{"compound": "monolayer phosphorene on Pd(111)", "method": "r2SCAN+rVV10", "remark": "the sheet didn't stay whole", "unrelaxed work of separation [J/m²]": 2.84, "spacing [Å]": 1.96, "work function of the contact [eV]": 5.35, "change of vacuum level on adding the sheet [eV]": -0.774}
{"compound": "Cs2MoF5", "space_group": "P4/mmm, no. 123", "method": "DFT-r2SCAN", "remark": "not the ground state", "energy of formation [eV/atom]": -2.87}
{"compound": "La2Zn2Sn", "space_group": "P4/mbm, no. 127", "method": "DFT-r2SCAN", "unscreened plasma energy of free electrons [eV]": 3.21, "least unscreened plasma energy over polarisations [eV]": 3.07, "lowest plasmon [eV]": 12.39, "plasmonic quality −ε1/ε2 at 633 nm": 0.19, "sunlight absorbed by an opaque piece [%]": 40, "daylight through a 10 nm film [%]": 21}
{"compound": "CoPd2Pt(100) slab", "space_group": "P4mm, no. 99", "system": "terminated by a half-occupied layer of CoPd, with PdPt beneath", "method": "DFT-r2SCAN", "surface energy [J/m2]": 1.90}
{"compound": "ordered Rb2Se0.8S0.2", "space_group": "I4/m, no. 87", "method": "r2SCAN+rVV10", "mean Bader charge (Rb) [e]": 0.76, "mean Bader charge (Se) [e]": -1.52, "mean Bader charge (S) [e]": -1.54}
{"compound": "Ti5Rh6Cu", "space_group": "Immm, no. 71", "method": "DFT-r2SCAN", "spin polarisation of the current, negative for the minority spin [%]": 0.00, "lowest plasma frequency of any direction [eV]": 1.99, "highest plasma frequency of any direction [eV]": 5.05, "resistivity times mean free path [10⁻¹⁶ Ω m²]": 13.8, "resistivity times mean free path, along the best axis [10⁻¹⁶ Ω m²]": 6.3, "resistivity times mean free path, along the worst axis [10⁻¹⁶ Ω m²]": 36.5}
{"compound": "Rb2KYF6", "space_group": "P21/c", "system": "electrons", "method": "r2SCAN with spin–orbit coupling", "Seebeck coefficient at 900 K (doping 1e+18 per cm³) [μV/K]": -558, "Seebeck coefficient at 900 K (doping 1e+19 per cm³) [μV/K]": -360, "Seebeck coefficient at 900 K (doping 1e+20 per cm³) [μV/K]": -175}
{"compound": "YFeGa3", "space_group": "Pm-3m, no. 221", "method": "DFT-r2SCAN", "electrons per atom (filled shells, Y 4d)": 2.4, "band centre from the Fermi level (filled shells, Y 4d) [eV]": -2.65, "electrons per atom (filled shells, Fe 3d)": 6.8, "band centre from the Fermi level (filled shells, Fe 3d) [eV]": -2.28, "electrons per atom (filled shells, Ga 4s)": 1.1, "band centre from the Fermi level (filled shells, Ga 4s) [eV]": -6.66}
{"compound": "wurtzite zinc oxide", "space_group": "P63mc, no. 186", "system": "H_i–Sn_Zn complex", "method": "DFT-r2SCAN", "remark": "Sn_Zn–H_i(+3) is lower with its parts further apart", "transition level above valence band (+3/+1) [eV]": 0.54}
{"compound": "Sr3Fe2Sc2As2O5", "space_group": "I4/mmm, no. 139", "method": "DFT-r2SCAN", "density [g/cm³]": 5.10, "cohesive energy [eV/atom]": 5.55}
{"compound": "strontium tetrafluoroborate (Sr(BF4)2)", "space_group": "C2/m, no. 12", "method": "DFT-r2SCAN", "electrons per atom (filled shells, B 2p)": 0.8, "band centre from the valence band top (filled shells, B 2p) [eV]": -4.23, "electrons per atom (filled shells, F 2p)": 5.6, "band centre from the valence band top (filled shells, F 2p) [eV]": -1.93}
{"compound": "Ac2CdCl8", "space_group": "C2/m, no. 12", "method": "r2SCAN+rVV10", "energy above hull [meV/atom]": 78, "cohesive energy [eV/atom]": 4.24, "density [g/cm³]": 4.60, "formation energy with spin-orbit coupling [eV/atom]": -2.461}